Calculated properties

Within WC, PbSn (space group P4/mmm, tetragonal) is found to have a volume of the unit cell of 60.12 Å³ and a number of atoms in the cell of 2.
LiCuO₂ (space group P2₁/c, monoclinic) was studied in r2SCAN+U+rVV10, where its volume of the unit cell equals 140.5 Å³ and its number of atoms in the cell equals 16.
Within HSE06, CsCuF₃ (space group P4/mbm, tetragonal) is found to have a volume of the unit cell of 171.0 Å³ and a number of atoms in the cell of 10.
Within HSE06, InGeGaSe₃ (space group Fmm2, orthorhombic) is found to have a volume of the unit cell (Z = 4) of 555.3 Å³.